{"formula": "Co2V2O7", "sg": "C2/c, monoclinic", "xc": "r2SCAN meta-GGA", "average Co-site bond length (5 nearest neighbors) [Å]": 1.997}